compound & space group & theory & result \\
\hline
RhAsTe & P213 & PET-OMAD-S (machine-learned potential) & unit cell volume 234.3 Å³; number of formula units Z 4; volume per atom 19.53 Å³ \\
Mn$_5$Pd$_4$Ga$_3$ & P4/mmm, No. 123 & DFT (r2SCAN) & unit cell volume 172.9 Å³; number of formula units Z 1 \\
PtAuGa2 & Pmc21 & DFT-PBEsol & unit cell volume (8 atoms) 131.6 Å³ \\
CuNb$_2$O$_6$ & P2$_1$/c, No. 14 & hybrid DFT (HSE06) & unit cell volume 219.2 Å³; number of atoms in the cell 18; volume per atom 12.18 Å³ \\
In$_2$GaN$_3$ & P3m1, No. 156 & DFT (r2SCAN) & unit cell volume 170.1 Å³; number of atoms in the cell 12 \\
YNi2Zn & Pmma & DFT (r2SCAN) & unit cell volume (Z = 2) 127.2 Å³ \\
TaVH$_2$Se$_4$ & P$\bar{6}$m2, No. 187 & r2SCAN+rVV10 & unit cell volume (Z = 1) 130.3 Å³ \\
Li$_4$CaCdSn$_2$ & R$\bar{3}$m, No. 166 & vdW-DF-cx & unit cell volume (hexagonal axes, 24 atoms) 483.6 Å³ \\
AgAl$_7$ & P4/mmm, No. 123 & TPSS & unit cell volume 130.5 Å³; number of formula units Z 1 \\
CoPt$_2$Ni$_6$ & C2/m, No. 12 & SevenNet-0 (machine-learned potential) & unit cell volume (Z = 2) 215.1 Å³; volume per atom 11.95 Å³ \\
Pb$_2$Bi$_2$Te$_2$Se$_3$ & P$\bar{3}$m1, No. 164 & HSE06+D3 & unit cell volume 264.6 Å³; number of formula units Z 1 \\
Hf2Zr2TiN5 & R-3m & PET-OMat-S (machine-learned potential) & unit cell volume (hexagonal axes) 344.5 Å³; number of atoms in the cell 30; volume per atom 11.48 Å³ \\